Calculations on monoclinic ScVTa₂O₈ in #3 (+3% biaxial strain in the (001) plane) with r²SCAN yield an atomic volume of 11.7 Å³ per atom.